First-principles data

1. johachidolite (AlB3CaO7): DFT-r2SCAN Fröhlich coupling constant for electrons 3.32, electron Fröhlich polaron binding energy E_pol 275.3 meV, effective mass of the large electron polaron 1.974 m0, high-frequency dielectric constant ε∞ used in the polaron model 3.00, static dielectric constant ε0 in the Fröhlich polaron model 11.1, mean longitudinal optical phonon energy ħω_LO 79 meV